Ag3SiF7 [Cm], positive charge carriers (holes) by r2SCAN + SOC (remark: The undoped crystal's own electrons and holes change the coefficient by 10 μV/K or more up to 10¹⁸ per cm³ at 900 K, and the second set's often at heavier doping and lower temperature too. Those values hang on the gap, and on giving electrons and holes the same relaxation time. r2SCAN usually makes a gap too narrow. HSE06 gives these bands a gap of 2.96 eV; The holes are so heavy that they may hop rather than move in bands, which the calculation assumes) -> highest power factor over relaxation time (300 K) 9.0 ×10¹⁰ W/(m K² s), highest power factor over relaxation time (600 K) 11 ×10¹⁰ W/(m K² s), highest power factor over relaxation time (900 K) 10 ×10¹⁰ W/(m K² s)
LiGaBr4 [P21/c], conduction electrons by HSE06 + SOC -> highest power factor over relaxation time (300 K) 2.9 ×10¹⁰ W/(m K² s), highest power factor over relaxation time (600 K) 6.9 ×10¹⁰ W/(m K² s), highest power factor over relaxation time (900 K) 11 ×10¹⁰ W/(m K² s)
Ba2ZnSb2 [Ibam], electrons by HSE06 + SOC -> highest power factor over relaxation time (with a coefficient of at least 100 microvolt per K, 600 K) 22 ×10¹⁰ W/(m K² s)
ZrSnO4 [C2/c], conduction electrons by r2SCAN + SOC -> highest power factor over relaxation time (300 K) 9.2 ×10¹⁰ W/(m K² s), highest power factor over relaxation time (600 K) 22 ×10¹⁰ W/(m K² s), highest power factor over relaxation time (900 K) 38 ×10¹⁰ W/(m K² s)
AgCuZnSnSe4 [I-4], electrons by r2SCAN + SOC (remark: The undoped crystal's own electrons and holes change the coefficient by 10 μV/K or more up to 10¹⁸ per cm³ at 600 K and up to 10¹⁹ at 900 K, and the second set's often at heavier doping and lower temperature too. Those values hang on the gap, and on giving electrons and holes the same relaxation time. r2SCAN usually makes a gap too narrow. HSE06 gives these bands a gap of 0.75 eV) -> highest power factor over relaxation time (with a coefficient of at least 100 microvolt per K, 300 K) 0.66 ×10¹⁰ W/(m K² s), highest power factor over relaxation time (with a coefficient of at least 100 microvolt per K, 600 K) 8.5 ×10¹⁰ W/(m K² s)
CuIn5Se4S4 [P-42m], electrons by r2SCAN + SOC (remark: The undoped crystal's own electrons and holes change the coefficient by 10 μV/K or more up to 10¹⁸ per cm³ at 900 K, and the second set's often at heavier doping and lower temperature too. Those values hang on the gap, and on giving electrons and holes the same relaxation time. r2SCAN usually makes a gap too narrow. HSE06 gives these bands a gap of 1.34 eV) -> highest power factor over relaxation time (300 K) 1.5 ×10¹⁰ W/(m K² s), highest power factor over relaxation time (600 K) 4.1 ×10¹⁰ W/(m K² s), highest power factor over relaxation time (900 K) 7.4 ×10¹⁰ W/(m K² s)
Li2TaNbO6 [P4mm], holes by r2SCAN + SOC -> highest power factor over relaxation time (300 K) 29 ×10¹⁰ W/(m K² s), highest power factor over relaxation time (600 K) 56 ×10¹⁰ W/(m K² s), highest power factor over relaxation time (900 K) 75 ×10¹⁰ W/(m K² s)
SiC [P3m1], conduction electrons by r2SCAN + SOC -> highest power factor over relaxation time (300 K) 9.3 ×10¹⁰ W/(m K² s), highest power factor over relaxation time (600 K) 25 ×10¹⁰ W/(m K² s), highest power factor over relaxation time (900 K) 41 ×10¹⁰ W/(m K² s)
AgHgSBr [Pmma], conduction electrons by r2SCAN + SOC -> highest power factor over relaxation time (300 K) 2.4 ×10¹⁰ W/(m K² s), highest power factor over relaxation time (600 K) 6.7 ×10¹⁰ W/(m K² s), highest power factor over relaxation time (900 K) 12 ×10¹⁰ W/(m K² s)
Ag2ZnSnS4 [I-4], positive charge carriers (holes) by HSE06 + SOC -> highest power factor over relaxation time (300 K) 11 ×10¹⁰ W/(m K² s), highest power factor over relaxation time (600 K) 33 ×10¹⁰ W/(m K² s), highest power factor over relaxation time (900 K) 52 ×10¹⁰ W/(m K² s)
DyCuPb [P63mc], positive charge carriers (holes) by HSE06 -> highest power factor over relaxation time (300 K) 0.042 ×10¹⁰ W/(m K² s), highest power factor over relaxation time (600 K) 0.23 ×10¹⁰ W/(m K² s), highest power factor over relaxation time (900 K) 0.49 ×10¹⁰ W/(m K² s)
ordered MgTe0.25Se0.75 [R3m], conduction electrons by HSE06 + SOC -> highest power factor over relaxation time (with a coefficient of at least 100 microvolt per K, 900 K) 9.3 ×10¹⁰ W/(m K² s)
Cs2Te3 [Cmc21], electrons by HSE06 + SOC -> highest power factor over relaxation time (300 K) 6.1 ×10¹⁰ W/(m K² s), highest power factor over relaxation time (600 K) 15 ×10¹⁰ W/(m K² s), highest power factor over relaxation time (900 K) 24 ×10¹⁰ W/(m K² s)
MgHfN2 [R-3m], conduction electrons by r2SCAN + SOC -> highest power factor over relaxation time (300 K) 11 ×10¹⁰ W/(m K² s), highest power factor over relaxation time (600 K) 30 ×10¹⁰ W/(m K² s), highest power factor over relaxation time (900 K) 54 ×10¹⁰ W/(m K² s)
MgZnTe2 [Pmn21], electrons by HSE06 + SOC -> highest power factor over relaxation time (300 K) 4.6 ×10¹⁰ W/(m K² s), highest power factor over relaxation time (600 K) 24 ×10¹⁰ W/(m K² s), highest power factor over relaxation time (900 K) 54 ×10¹⁰ W/(m K² s)
ordered CuAlSe0.5S1.5 [C2], positive charge carriers (holes) by HSE06 + SOC -> highest power factor over relaxation time (with a coefficient of at least 100 microvolt per K, 300 K) 11 ×10¹⁰ W/(m K² s)
ErAgS2 [I41md], conduction electrons by HSE06 -> highest power factor over relaxation time (with a coefficient of at least 100 microvolt per K, 300 K) 2.1 ×10¹⁰ W/(m K² s), highest power factor over relaxation time (with a coefficient of at least 100 microvolt per K, 600 K) 5.9 ×10¹⁰ W/(m K² s)
Mg2ZnP2 [P3m1], electrons by r2SCAN + SOC -> highest power factor over relaxation time (300 K) 15 ×10¹⁰ W/(m K² s), highest power factor over relaxation time (600 K) 48 ×10¹⁰ W/(m K² s), highest power factor over relaxation time (900 K) 90 ×10¹⁰ W/(m K² s)
CuInSeS [Cc], electrons by HSE06 + SOC -> highest power factor over relaxation time (300 K) 1.3 ×10¹⁰ W/(m K² s), highest power factor over relaxation time (600 K) 3.6 ×10¹⁰ W/(m K² s), highest power factor over relaxation time (900 K) 6.6 ×10¹⁰ W/(m K² s)
SD-Li2PO2N, conduction electrons by r2SCAN + SOC -> highest power factor over relaxation time (300 K) 3.2 ×10¹⁰ W/(m K² s), highest power factor over relaxation time (600 K) 12 ×10¹⁰ W/(m K² s), highest power factor over relaxation time (900 K) 28 ×10¹⁰ W/(m K² s)
Li2C2O4 [P21/c], positive charge carriers (holes) by r2SCAN + SOC -> highest power factor over relaxation time (300 K) 30 ×10¹⁰ W/(m K² s), highest power factor over relaxation time (600 K) 31 ×10¹⁰ W/(m K² s), highest power factor over relaxation time (900 K) 28 ×10¹⁰ W/(m K² s)
CdSnAsP [I212121], holes by HSE06 + SOC -> highest power factor over relaxation time (300 K) 9.1 ×10¹⁰ W/(m K² s), highest power factor over relaxation time (600 K) 32 ×10¹⁰ W/(m K² s), highest power factor over relaxation time (900 K) 60 ×10¹⁰ W/(m K² s)
ordered Ba0.5Sr0.5CuSF [P4mm], conduction electrons by HSE06 + SOC -> highest power factor over relaxation time (300 K) 8.5 ×10¹⁰ W/(m K² s), highest power factor over relaxation time (600 K) 18 ×10¹⁰ W/(m K² s), highest power factor over relaxation time (900 K) 28 ×10¹⁰ W/(m K² s)
Ag3WO3F3 [R3], positive charge carriers (holes) by r2SCAN + SOC -> highest power factor over relaxation time (300 K) 14 ×10¹⁰ W/(m K² s), highest power factor over relaxation time (600 K) 20 ×10¹⁰ W/(m K² s), highest power factor over relaxation time (900 K) 19 ×10¹⁰ W/(m K² s)